Calculated properties

Formula	Space group	System	Functional	Result
Cl4OTe	I4/m	-	r2SCAN+rVV10	density 3.367 g/cm³; mean distance to the nearest neighbour 2.192 Å; lattice constant a 8.585 Å; lattice constant c 3.819 Å; mean distance from the Te site to its first shell of neighbours 1.910 Å
HgMg3Te4	P-43m	holes in the valence band	r2SCAN + SOC	Seebeck coefficient at 300 K (doping 1e+18 per cm³) 526 μV/K; Seebeck coefficient at 300 K (doping 1e+19 per cm³) 330 μV/K; Seebeck coefficient at 300 K (doping 1e+20 per cm³) 150 μV/K; Seebeck coefficient at 300 K (doping 1e+21 per cm³) 46 μV/K